Calculated properties

## Ag3 Au4 Pd4 in Immm
DFT (r2SCAN) results
maximum ρλ over the transport axes: 16.8 ×10⁻¹⁶ Ω m²

## Al3 Au4 Ca2 Ge1 in P4̄m2
DFT (r2SCAN) results
maximum ρλ over the transport axes: 57.7 ×10⁻¹⁶ Ω m²

## N1 Pt1 Ta2 V1 in P4/mmm
DFT (r2SCAN) results
maximum ρλ over the transport axes: 19.8 ×10⁻¹⁶ Ω m²

## disilver selenide in Cmcm
DFT (r2SCAN) results
maximum ρλ over the transport axes: 314 ×10⁻¹⁶ Ω m²

## elemental rubidium in Fddd
DFT (r2SCAN) results
maximum ρλ over the transport axes: 28.0 ×10⁻¹⁶ Ω m²

## Pd6InBi in P4/mmm
DFT (r2SCAN) results
maximum ρλ over the transport axes: 46.5 ×10⁻¹⁶ Ω m²

## Al1 Cu4 Ga1 La2 in P3̄m1
DFT (r2SCAN) results
maximum ρλ over the transport axes: 16.7 ×10⁻¹⁶ Ω m²

## La7 P12 Rh17 in C2/m
DFT (r2SCAN) results
maximum ρλ over the transport axes: 96.9 ×10⁻¹⁶ Ω m²

## NbV4Ga in Cmmm
DFT (r2SCAN) results
maximum ρλ over the transport axes: 24.0 ×10⁻¹⁶ Ω m²

## Ba1 N1 Ni1 in P4/mmm
DFT (r2SCAN) results
maximum ρλ over the transport axes: 60.0 ×10⁻¹⁶ Ω m²

## Ba1 Ga2 Rh2 in I4/mmm
DFT (r2SCAN) results
maximum ρλ over the transport axes: 35.2 ×10⁻¹⁶ Ω m²

## Mn2FeAl in Imm2
DFT (r2SCAN) results
maximum ρλ over the transport axes: 61.8 ×10⁻¹⁶ Ω m²

## Al2 Pd1 Y1 in Cmcm
DFT (r2SCAN) results
maximum ρλ over the transport axes: 27.4 ×10⁻¹⁶ Ω m²

## CaLa2Al in P4/mmm
DFT (r2SCAN) results
maximum ρλ over the transport axes: 41.6 ×10⁻¹⁶ Ω m²

## Ba1 Bi2 In2 Sn1 in Pmc2₁
r2SCAN+rVV10 results
maximum ρλ over the transport axes: 54.2 ×10⁻¹⁶ Ω m²

## Fe6 Ni1 Rh5 in Immm
DFT (r2SCAN) results
maximum ρλ over the transport axes: 17.3 ×10⁻¹⁶ Ω m²
spin polarization P of the electric current: 67 %

## Mg13Ag2 in P-1
DFT (r2SCAN) results
maximum ρλ over the transport axes: 14.7 ×10⁻¹⁶ Ω m²

## Ag2 Ba2 Br1 in R3̄m
r2SCAN+rVV10 results
maximum ρλ over the transport axes: 40.4 ×10⁻¹⁶ Ω m²

## Nb1 Sn3 Ti12 in Pmmm
DFT (r2SCAN) results
maximum ρλ over the transport axes: 31.6 ×10⁻¹⁶ Ω m²
spin polarization P of the electric current: 22 %

## Hf1 Mg1 Pd4 Zn2 in P4/mmm
DFT (r2SCAN) results
maximum ρλ over the transport axes: 22.7 ×10⁻¹⁶ Ω m²

## Al1 Ge1 Hf4 in I422
DFT (r2SCAN) results
maximum ρλ over the transport axes: 24.5 ×10⁻¹⁶ Ω m²

## Mg2Co in I4/mcm
DFT (r2SCAN) results
maximum ρλ over the transport axes: 18.1 ×10⁻¹⁶ Ω m²
spin polarization P of the electric current: 81 %

## Ni4Pd5Cu in P4/mmm
DFT (r2SCAN) results
maximum ρλ over the transport axes: 13.2 ×10⁻¹⁶ Ω m²
spin polarization P of the electric current: 48 %

## UPtGa5 in P4/mmm
DFT (r2SCAN) results
maximum ρλ over the transport axes: 43.6 ×10⁻¹⁶ Ω m²